Simulation summary

C14H15ClO2 [P21] was studied in r2SCAN+rVV10, where its splitting of the top two valence bands equals 0.00 eV.